First-principles data

- MnNiSi (Pnma): r2SCAN mean linear CTE at 300 K 11.8 ppm/K, average linear CTE (300–1000 K) 13.1 ppm/K, coefficient of thermal expansion at 300 K in the full quasiharmonic approximation 12.6 ppm/K, electronic component α$_{e}$ of the coefficient of thermal expansion 0.2 ppm/K, Gruneisen constant at 300 K 1.71, thermal pressure coefficient at 300 K 5.2 MPa/K
- Ni$_{2}$TaAl (Fm$\bar{3}$m): r2SCAN mean linear CTE at 300 K 10.0 ppm/K, average linear CTE (300–1000 K) 10.5 ppm/K, coefficient of thermal expansion at 300 K in the full quasiharmonic approximation 10.6 ppm/K, electronic component α$_{e}$ of the coefficient of thermal expansion 0.1 ppm/K, Gruneisen constant at 300 K 2.07, thermal pressure coefficient at 300 K 6.2 MPa/K
- Lu2Ru2O7 (Fd-3m): r2SCAN mean linear CTE at 300 K 8.0 ppm/K, average linear CTE (300–1000 K) 9.2 ppm/K, coefficient of thermal expansion at 300 K in the full quasiharmonic approximation 8.4 ppm/K, Gruneisen constant at 300 K 1.82, thermal pressure coefficient at 300 K 5.1 MPa/K, ΔV$_{ZP}$/V$_{static}$ 0.65 % of volume
- ordered Hf$_{0.5}$Zr$_{0.5}$O$_{2}$ (P2$_{1}$): r2SCAN mean linear CTE at 300 K 6.8 ppm/K, average linear CTE (300–1000 K) 8.1 ppm/K, coefficient of thermal expansion at 300 K in the full quasiharmonic approximation 7.1 ppm/K, Gruneisen constant at 300 K 1.53, thermal pressure coefficient at 300 K 4.2 MPa/K, ΔV$_{ZP}$/V$_{static}$ 0.64 % of volume